Computed values

With HSE06, we obtain for WCu3 (P6_3/mmc, No. 194) (keeping the WIr3 lattice) a mean density of states in a window of roughly ±0.2 eV centred on EF of 0.545 states/eV per atom.
With r²SCAN, we obtain for WPd2 (Immm, No. 71) (+3% biaxial strain parallel to (001)) a mean density of states in a window of roughly ±0.2 eV centred on EF of 0.562 states/eV per atom, a Fermi-surface average of vF of 5.324 10⁵ m/s, a strain energy of 39.04 meV atom⁻¹ and a ⟨σ∥⟩ (tension positive) of 13.30 GPa.
Calculations on Mo2NiGa (F-43m, No. 216) with LDA yield a mean density of states in a window of roughly ±0.2 eV centred on EF of 0.971 states/eV per atom, a Fermi-surface average of vF of 2.700 10⁵ m/s, a C11 of 230.6 GPa, a C12 of 237.8 GPa and a C44 of 51.34 GPa.
Calculations on BaRhInSn (R3m) with AM05 yield a mean density of states in a window of roughly ±0.2 eV centred on EF of 0.650 states/eV per atom and a Fermi-surface average of vF of 4.544 10⁵ m/s.
With LDA, we obtain for TaRuCo2 (I4/mmm, No. 139) a mean density of states in a window of roughly ±0.2 eV centred on EF of 0.856 states/eV per atom and a Fermi-surface average of vF of 2.930 10⁵ m/s.
With LDA, we obtain for Mg2YAg3 (P4/mmm, No. 123) (keeping the Mg2YPd3 lattice) a mean density of states in a window of roughly ±0.2 eV centred on EF of 0.576 states/eV per atom.
Calculations on Pd7PbP2 (I4/mmm, No. 139) with MS-B86bl (remark: doubtful) yield a mean density of states in a window of roughly ±0.2 eV centred on EF of 0.424 states/eV per atom.
Calculations on Fe3As (Pm-3m) with r2SCAN+SOC yield a mean density of states in a window of roughly ±0.2 eV centred on EF of 0.390 states/eV per atom, a maximum local spin moment of 2.875 μ_B and a max. abs. orbital moment on a single atom of 0.054 μ_B.
Calculations on CoMoF6 (R-3, No. 148) with LDA (remark: not the ground state; doubtful: it relaxed to a cell whose proportions differ from the given one's by over 8%) yield a mean density of states in a window of roughly ±0.2 eV centred on EF of 0.734 states/eV per atom, a spin polarization P close to the Fermi level of -100 % and a maximum local spin moment of 2.476 μ_B.
Calculations on TaNb2Au3 (P4/mmm) (on the lattice of TaNb2Rh3) with HISS yield a mean density of states in a window of roughly ±0.2 eV centred on EF of 0.426 states/eV per atom.
With PBEsol, we obtain for NiAg7 (I4/mmm, No. 139) a mean density of states in a window of roughly ±0.2 eV centred on EF of 0.371 states/eV per atom, a Voigt–Reuss–Hill shear modulus of 38.59 GPa, a VRH-averaged elastic modulus E of 105.2 GPa, a C11 of 156.2 GPa, a C12 of 113.5 GPa and a C13 of 114.2 GPa.
With HSE06, we obtain for Cu3Al5 (P2/m, No. 10) a mean density of states in a window of roughly ±0.2 eV centred on EF of 0.269 states/eV per atom.
Calculations on a (11-20)-oriented Hf4C2AsSe surface (P-6m2, No. 187) (6.8-Å-thick slab) with r2SCAN+SOC yield a mean density of states in a window of roughly ±0.2 eV centred on EF of 0.418 states/eV per atom.
Calculations on the (010) surface of Pt6Ni5P (Immm) (10.4 Å film) with BEEF-vdW yield a mean density of states in a window of roughly ±0.2 eV centred on EF of 1.382 states/eV per atom, a spin polarization P close to the Fermi level of -60.13 % and a maximum local spin moment of 0.797 μ_B.
Calculations on Ni4GaAl3 (P4/mmm, No. 123) with r²SCAN yield a mean density of states in a window of roughly ±0.2 eV centred on EF of 0.422 states/eV per atom.
Calculations on NiZn2In (P6_3/mmc, No. 194) (keeping the NiZn2Al lattice) with r²SCAN yield a mean density of states in a window of roughly ±0.2 eV centred on EF of 0.225 states/eV per atom.
With WC, we obtain for Ca3GaO (Pm-3m, No. 221) (+1.6% biaxial strain parallel to (001)) a mean density of states in a window of roughly ±0.2 eV centred on EF of 0.707 states/eV per atom.
With HSE06, we obtain for Zr7AlN2 (Fm-3m, No. 225) a mean density of states in a window of roughly ±0.2 eV centred on EF of 0.739 states/eV per atom, a Voigt–Reuss–Hill shear modulus of 57.71 GPa, a VRH-averaged elastic modulus E of 153.4 GPa, a C11 of 228.1 GPa, a C12 of 109.6 GPa and a C44 of 56.71 GPa.
Calculations on a (100)-oriented film of BaAg2GaGe (approximately 9 Å thick, indexed in the unit cell of the ordered structure) with mTASK yield a mean density of states in a window of roughly ±0.2 eV centred on EF of 0.518 states/eV per atom.
Calculations on a (010)-oriented Ta3W2Mo surface (Cmmm, No. 65) (6.8-Å-thick slab) with r2SCAN+SOC yield a mean density of states in a window of roughly ±0.2 eV centred on EF of 0.933 states/eV per atom.
With rMS-RPBEl, we obtain for A15 Nb3Au a mean density of states in a window of roughly ±0.2 eV centred on EF of 1.463 states/eV per atom.
Calculations on tetragonal CsO2 with r2SCAN+SOC yield a mean density of states in a window of roughly ±0.2 eV centred on EF of 2.287 states/eV per atom and a Fermi-surface average of vF of 0.922 10⁵ m/s.
With PBEsol, we obtain for the (100) surface of Be4B (P4/nmm) (6.7 Å film) a mean density of states in a window of roughly ±0.2 eV centred on EF of 0.185 states/eV per atom.
Calculations on Pd2Ge (P4/nmm, No. 129) (+2.4% biaxial strain parallel to (001)) with PBEsol yield a mean density of states in a window of roughly ±0.2 eV centred on EF of 0.211 states/eV per atom, a strain energy of 12.40 meV atom⁻¹ and a ⟨σ∥⟩ (tension positive) of 5.278 GPa.